Crystal; Space group; Case; Functional; Remark; Surface energy σ [J m⁻²]
triclinic disilver dimolybdate; -; (010)-oriented surface; r2SCAN; -; 0.3
Fe8Pt; I4/mmm; (110) surface; r2SCAN; -; 2.4
monoclinic Pb₇Sn₈NbTe₁₆; #8; (101̄)-oriented surface; r2SCAN+rVV10; -; 0.5
orthorhombic Zr₂O; #58; (011)-oriented surface; r2SCAN; -; 1.8
orthorhombic Sr₂ZnAs₂; #72; (010)-oriented surface; r2SCAN+rVV10; -; 0.6
triclinic SrCaPrSbO₆; #2; (001)-oriented surface; r2SCAN; -; 1.1
FeCoBe2; I4/mmm; (110) surface; r2SCAN; -; 2.5
orthorhombic SrLaIr₂Ge₄; #38; (010)-oriented surface, 6.6 Å thin film; HSE06; doubtful: it includes the strain energy of another functional's geometry; 1.2
tetragonal Ce₅Tl₃; #140; (110)-oriented surface, top layer a half layer of Tl, then 2 Ce; r2SCAN; -; 1.0
monoclinic K₂TiS₃; #15; (111)-oriented surface; r2SCAN; perhaps lowered by a distortion; 0.3
HgAl2S4; I-4; (100) surface, ending in half a plane of S over half a plane of S and HgAl2; r2SCAN; -; 0.5
monoclinic Zr₆Nb₆C₁₁; #12; (331̄)-oriented surface; r2SCAN; -; 1.8
cubic Ca₃SnTe₄; #221; (210)-oriented surface; r2SCAN+rVV10; -; 0.6
monoclinic NaDyNiWO₆; #4; (001)-oriented surface, top layer a half layer of Na₂O₂, then 2 O; r2SCAN+U; -; 0.8
half-Heusler magnesium silver antimonide; -; (210)-oriented surface; r2SCAN; -; 0.7
hexagonal Ti₃Ni₃GeSi₂; #189; (101̄0)-oriented surface, 5.3 Å thin film; LDA; doubtful: it includes the strain energy of another functional's geometry; 3.1